Computed values

At the HSE06 level, Mg2 N2 Sr1 (#164) shows a κL along a at 300 K (HSE06, BTE) of 12.12 W/(m·K), a κL along b at 300 K (BTE, HSE06) of 12.12 W/(m·K), a c-axis lattice thermal conductivity at 300 K from the Boltzmann transport equation with HSE06 of 8.01 W/(m·K), a HSE06 BTE mean free path Λ50 at 50% thermal conductivity accumulation at 300 K of 44.9 nm, an average lattice thermal conductivity without isotope scattering at 300 K from the Boltzmann transport equation using HSE06 of 10.93 W/(m·K) and a relative contribution of four-phonon processes to the scattering of heat-carrying modes at 300 K, from the Boltzmann transport equation with HSE06 of 6.1 %.
At the HSE06 level, Cu1 Ga1 Se3 Zn1 (#8) shows a κL along a at 300 K (HSE06, BTE) of 6.68 W/(m·K), a κL along b at 300 K (BTE, HSE06) of 7.61 W/(m·K), a c-axis lattice thermal conductivity at 300 K from the Boltzmann transport equation with HSE06 of 6.33 W/(m·K), a HSE06 BTE mean free path Λ50 at 50% thermal conductivity accumulation at 300 K of 121.7 nm, an average lattice thermal conductivity without isotope scattering at 300 K from the Boltzmann transport equation using HSE06 of 7.02 W/(m·K) and a relative contribution of four-phonon processes to the scattering of heat-carrying modes at 300 K, from the Boltzmann transport equation with HSE06 of 12.3 %.